First-principles data

BaCdOS (space group P6_3mc) by r²SCAN → modulus of elasticity in shear 22.1 GPa, Young's modulus 58.6 GPa, Poisson ratio 0.33, ρ_calc 5.17 g/cc, bulk modulus (K) 54.7 GPa, universal anisotropy index A^U 0.15
cubic Rb2PbCl6 (100) on orthorhombic ZrO2 (100) by r2SCAN+rVV10 → work per unit area to separate the interface into two free surfaces 0.33 J m⁻², closest atomic contact across the interface 2.88 Å, interfacial dipole shift -1.72 eV
BiNi6Sc12 (space group Im-3) by r2SCAN, from the optical spectrum → free-carrier plasma frequency ωp 1.73 eV
AlAuCuMg3Y3 (space group P-6) by r²SCAN → elastic stiffness C11 101 GPa, elastic stiffness C12 37.4 GPa, elastic stiffness C13 57.2 GPa, elastic stiffness C33 88.0 GPa, elastic stiffness C44 58.1 GPa
magnesium metaborate (MgB2O4) (space group Pbcn), at T = 300 K by r²SCAN → 100 × F_cubic/F_harmonic at classical thermal displacements 13, percentage share of four-phonon interactions in the scattering of heat-conducting phonons 13, 100 × κC/(κP + κC) 9
cubic Pt (111)/monoclinic La2SiO5 (10-1) by r2SCAN+rVV10 with HSE06 band edges (remark: this method failed a lab check: a barrier's change between two metals on one substrate) → electron Schottky barrier 3.40 eV, hole Schottky barrier 2.84 eV
Ag2SbTb5 (213) surface (space group I4/mcm) by r2SCAN+rVV10 → surface energy σ 1.28 J m⁻²
BeCd4Te5 (space group I-4), free carriers (electrons) by HSE06+SOC → thermoelectric power at room temperature and a carrier density of 1e+18 cm⁻³ -227 μV/K, thermoelectric power at room temperature and a carrier density of 1e+19 cm⁻³ -79 μV/K, thermoelectric power at room temperature and a carrier density of 1e+20 cm⁻³ -22 μV/K
C12H12Cl2N2O4S (space group P-1) by r2SCAN+rVV10 → enthalpy of formation -0.35 eV per atom
Ba2IrAgZn6 (space group Fm-3m) by r²SCAN → Im ε_inter at ħω = 3 eV 15, Im ε_inter at ħω = 5 eV 5.3
LaHfNbOx glass (La:Hf:Nb = 50:28:22) by r2SCAN with HSE06's shift (remark: a learned potential made the glass) → calculated optical band gap (Tauc) 4.787 eV, n at 633 nm 2.078
Ta2WRu (space group Fm-3m) by rSCAN (remark: doubtful: it includes the strain energy of another functional's geometry) → enthalpy of formation -0.31 eV per atom